r²SCAN predicts that Ca2MgV2O8·2H2O in P-1 has a splitting of the top two valence bands of 0.12 eV.
r²SCAN predicts that LaNiSb in F-43m has a splitting of the top two valence bands of 0.00 eV.
r2SCAN+rVV10 predicts that C14H18Cl2N2O2Pd in P21/c has a splitting of the top two valence bands of 0.00 eV.
r²SCAN gives Li4Sr3As2P2 in Immm a splitting of the top two valence bands of 0.49 eV.
r2SCAN+rVV10 predicts that C7H15NaO7Te in P21 has a splitting of the top two valence bands of 0.00 eV.
r2SCAN+rVV10 gives Bi3SbTe6 in R-3m a splitting of the top two valence bands of 0.82 eV.
r2SCAN+rVV10 gives Zn(BF4)2 in C2/c a splitting of the top two valence bands of 0.00 eV.
r2SCAN+rVV10 gives Rb2Nb3Cl9 in C2/m a splitting of the top two valence bands of 0.82 eV.
r²SCAN predicts that PbSb2O6-type SrSb2O6 in P-31m has a splitting of the top two valence bands of 0.09 eV.
r2SCAN+rVV10 gives C9H7FO4 in P-1 a splitting of the top two valence bands of 0.05 eV.
r2SCAN+rVV10 predicts that RhTeBr in P3m1 has a splitting of the top two valence bands of 0.55 eV.
r²SCAN predicts that CaGa2S4 in Cccm has a splitting of the top two valence bands of 0.00 eV.